DFT results

crystal	space group	case	method	remark	result	experimental value
Zr2TiS6	C2/m	-	HSE06	-	calculated least direct gap 1.35 eV; calculated band gap with spin-orbit coupling 1.30 eV	-
wurtzite ZnSe	P6_3mc	Cu on the Zn site (Cu_Zn)	HSE06	further charges may be stable	transition level above valence band (0/-1) 0.67 eV; transition level below conduction band (0/-1) 1.78 eV	ZnSe (F-43m): defect level above the valence band 0.6 eV (for Cu, acceptor), defect level below the conduction band 1.98 eV (single crystal, for Cu, acceptor, Cu on Zn site, singly negative to neutral)
K2OsO2Cl4	I4/mmm	(101) surface plane, 10.8-Å-thick slab	HISS	-	surface electron affinity 3.7 eV	-
ordered Sr0.5Ca0.5Bi3	P4/mmm	Cd on the Bi site (Cd_Bi) (next to 8 Bi and 4 Sr), 1/24 substitution	r²SCAN	doubtful	density of states within about 0.4 eV of the Fermi level 0.498 states/eV per atom	-
Mg2TiAl5	I4/mmm	-	r²SCAN	-	colour CIELAB (L*) 83; colour CIELAB (a*) 2; colour CIELAB (b*) -1; colour CIELAB (C*) 2	-
ScCo4Sn4Ge2	I-42m	-	r²SCAN with spin–orbit coupling	-	spin magnetisation 0.07 T	-
WTeO6	Fm-3m	-	r²SCAN	-	mean Bader basin volume (W) 8.4 Å³; mean Bader basin volume (Te) 7.8 Å³; mean Bader basin volume (O) 14.6 Å³	-
La4PtAsTe2	P2/m	-	r²SCAN+rVV10	-	band centre from the Fermi level (filled shells, Te 5p) -3.39 eV	-
HfZrN	P3m1	-	r²SCAN	-	plasma frequency 3.93 eV; rms Fermi velocity 3.39 ×10⁵ m/s; resistivity times mean free path 11.9 ×10⁻¹⁶ Ω m²; lowest plasma frequency 3.83 eV; highest plasma frequency 4.12 eV; resistivity times mean free path along best axis 11.0 ×10⁻¹⁶ Ω m²	-
ordered Bi2S2.5Te0.5	C2/m	-	HSE06	-	calculated smallest direct gap 1.165 eV; hole mass (harmonic mean over directions) 0.359 m_e	-
Pt3FePdNi3	P4mm	-	MACE-MPA-0 (machine-learned potential)	-	bulk modulus 206 GPa	-
Pd(SeO3)2	P2_1/c	(010) surface plane, O-terminated, with O, Se, O and Pd beneath	r²SCAN	-	surface energy 1.0 J/m²	-
alpha-GaPO4	-	(01-12) surface plane, O-terminated, with O beneath	r²SCAN	-	empty surface states below conduction bottom 0.35 eV; tensile surface stress averaged over directions 0.0 N/m	-
SrHoIO6	P-31c	-	r²SCAN	-	electron mass (in the ab plane) 0.64 m_e; electron mass (along c) 0.91 m_e	-
Rb3HoY2Te6	C2/m	-	r²SCAN+rVV10 shifted to the HSE06 gap	4f levels left out	calculated onset above band gap 0.97 eV; onset of direct absorption at 10 per μm 3.01 eV; direct absorption at 589 nm 0.00 per μm; efficiency of an ideal solar cell 0.5 μm thick by direct absorption 3.2 %	-
K2UOs3O12	C2	-	r²SCAN	-	mean Bader charge (K) 0.92 e; mean Bader charge (U) 2.98 e; mean Bader charge (Os) 2.50 e; mean Bader charge (O) -1.03 e	-